formula  symmetry  theory  result
PdNi<sub>3</sub>Fe<sub>4</sub>B<sub>8</sub>  No. 8  revPBE  unit cell volume 267.0 Å³; number of formula units Z 2
Cl3F  Cmc21  SCAN+rVV10  unit cell volume 363.7 Å³; number of atoms in the cell 16